Chevrel-phase SrMo6Se8 was studied in r²SCAN, where its E above hull equals 0.0 meV/atom, its cohesive energy (E_coh) equals 4.57 eV per atom, its N(EF) equals 0.57 per eV per atom, its band-structure Sommerfeld coefficient γ_band equals 20.1 mJ/(mol K²) and its mass density equals 6.58 g/cc.

Mg3CrHf2N6 [No. 12] was studied in r²SCAN, where its E above hull equals 62 meV/atom, its cohesive energy (E_coh) equals 5.52 eV per atom, its N(EF) equals 0.27 per eV per atom, its band-structure Sommerfeld coefficient γ_band equals 7.6 mJ/(mol K²), its mass density equals 7.40 g/cc and its formation enthalpy with spin-orbit coupling equals -1.348 eV per atom.